DFT results

According to r2SCAN meta-GGA, LaIr₃B₂ (P6/mmm, No. 191) has an electrical resistivity at 300 K of 51 μΩ cm.
At the DFT (PBEsol) level, Mn₃Al₅ (I4/mmm, No. 139) shows an electrical resistivity at 300 K of 22 μΩ cm.